First-principles data

[DFT-PBE] KRb₃Pd₆Te₈ (space group No. 5): unit cell volume (36 atoms) = 1181 Å³
[r2SCAN+D3(BJ)] NaAgLiSb (space group No. 186): unit cell volume = 170.2 Å³, number of atoms in the cell = 8
[r2SCAN+rVV10] NaLi₂PH₂ (space group No. 11): unit cell volume = 157.0 Å³, number of atoms in the cell = 12, volume per atom = 13.08 Å³
[MS-B86bl] Si₃C (space group No. 31): unit cell volume = 119.1 Å³, number of atoms in the cell = 8
[DFT-PBEsol] BaCaZn₄O₆ (space group No. 12): unit cell volume (24 atoms) = 298.2 Å³
[r2SCAN+rVV10] Ba3ZnRuIrO9 (space group P-3m1): unit cell volume = 406.2 Å³, number of formula units Z = 2
[HSE06+D3] InGa₅Se₂S₄ (space group No. 8): unit cell volume (24 atoms) = 572.9 Å³
[MACE-MPA-0 (machine-learned potential)] SrLa₅Ag₆ (space group No. 65): unit cell volume (24 atoms) = 681.1 Å³
[DFT-r2SCAN] ReB2-type MnB₂: unit cell volume (6 atoms) = 46.02 Å³
[DFT-r2SCAN] LiFeO₃ (space group No. 52) (remark: not the ground state): unit cell volume = 178.6 Å³, number of atoms in the cell = 20
[DFT-r2SCAN] B₈O (space group No. 8): unit cell volume (54 atoms) = 398.0 Å³
[DFT-r2SCAN] Al2InGaTeSeS2 (space group Pm): unit cell volume = 220.9 Å³, number of formula units Z = 1, volume per atom = 27.61 Å³
[DFT-PBEsol] Pb4TeSe3 (space group Pm-3m): unit cell volume = 237.4 Å³, number of formula units Z = 1
[DFT-HSE06] SrMn4O8 (space group C2/m): unit cell volume = 357.0 Å³, number of formula units Z = 2, volume per atom = 13.73 Å³
[DFT-PBEsol] In2Ga2BNP4 (space group Cm): unit cell volume (Z = 2) = 360.0 Å³
[r2SCAN+U] LiCoAsO4 (space group Pnma): unit cell volume = 305.8 Å³, number of atoms in the cell = 28